Calculated properties

formula & space group & theory & unit cell volume (Z = 2) [Å³] \\
\hline
Au$_{3}$Cd$_{4}$ & Immm & PET-OMat-S (machine-learned potential) & 279.9 \\